At the r2SCAN level, Sc4Ni3Ir (space group Pmmm) shows a stiffness coefficient c11 of 210 GPa, a stiffness coefficient c12 of 93.1 GPa, a stiffness coefficient c13 of 92.0 GPa, a stiffness coefficient c22 of 212 GPa, a stiffness coefficient c23 of 85.6 GPa and a stiffness coefficient c33 of 206 GPa.

According to r²SCAN+U, MnNbO4 (space group Pm) has a stiffness coefficient c11 of 158 GPa, a stiffness coefficient c12 of 81.5 GPa, a stiffness coefficient c13 of 46.5 GPa, a stiffness coefficient c22 of 328 GPa, a stiffness coefficient c23 of 81.2 GPa and a stiffness coefficient c33 of 201 GPa.

According to r2SCAN, AgZn2 (space group C2/m) has a stiffness coefficient c44 of 37.1 GPa, a stiffness coefficient c55 of 37.7 GPa, a stiffness coefficient c66 of 41.4 GPa, a stiffness coefficient c15 of -10.6 GPa, a stiffness coefficient c25 of 0.5 GPa and a stiffness coefficient c35 of -5.6 GPa.

According to r2SCAN, Y8IrAg2 (space group C2/m) has a stiffness coefficient c46 of 6.0 GPa.

According to r2SCAN, BiPtSbO6 (space group P-31c) has a stiffness coefficient c11 of 279 GPa, a stiffness coefficient c12 of 141 GPa, a stiffness coefficient c13 of 113 GPa, a stiffness coefficient c33 of 165 GPa, a stiffness coefficient c44 of 74.7 GPa and a stiffness coefficient c15 of 13.7 GPa.

At the r2SCAN level, agricolaite (K4UO2(CO3)3) shows a stiffness coefficient c44 of 17.3 GPa, a stiffness coefficient c55 of 18.8 GPa, a stiffness coefficient c66 of 16.1 GPa, a stiffness coefficient c15 of -5.4 GPa, a stiffness coefficient c25 of -2.3 GPa and a stiffness coefficient c35 of -5.6 GPa.

At the r²SCAN+rVV10 level, C3H4KN7O (space group P21) shows a stiffness coefficient c44 of 16.6 GPa, a stiffness coefficient c55 of 17.1 GPa, a stiffness coefficient c66 of 8.1 GPa, a stiffness coefficient c15 of 2.3 GPa, a stiffness coefficient c25 of 3.4 GPa and a stiffness coefficient c35 of 27.9 GPa.

At the r2SCAN level, Ca2SiN2 (space group Cmce) shows a stiffness coefficient c44 of 58.2 GPa, a stiffness coefficient c55 of 22.7 GPa and a stiffness coefficient c66 of 70.0 GPa.

According to r2SCAN, ScP2O7 (space group P21) has a stiffness coefficient c44 of 49.2 GPa, a stiffness coefficient c55 of 17.9 GPa, a stiffness coefficient c66 of 47.3 GPa, a stiffness coefficient c15 of -13.7 GPa, a stiffness coefficient c25 of -15.7 GPa and a stiffness coefficient c35 of -12.3 GPa.

According to r2SCAN, WSb2O6 (space group P-1) has a stiffness coefficient c24 of 2.6 GPa, a stiffness coefficient c25 of 1.3 GPa, a stiffness coefficient c26 of 11.5 GPa, a stiffness coefficient c34 of -5.7 GPa, a stiffness coefficient c35 of -2.7 GPa and a stiffness coefficient c36 of -12.7 GPa.

According to r2SCAN, Ta3MnFe8 (space group R3m) has a stiffness coefficient c11 of 345 GPa, a stiffness coefficient c12 of 115 GPa, a stiffness coefficient c13 of 105 GPa, a stiffness coefficient c33 of 349 GPa, a stiffness coefficient c44 of 107 GPa and a stiffness coefficient c14 of -15.0 GPa.

According to r2SCAN, CuSnF6 (space group P-1) has a stiffness coefficient c24 of -11.4 GPa, a stiffness coefficient c25 of 1.1 GPa, a stiffness coefficient c26 of -4.8 GPa, a stiffness coefficient c34 of 13.7 GPa, a stiffness coefficient c35 of -5.7 GPa and a stiffness coefficient c36 of -5.0 GPa.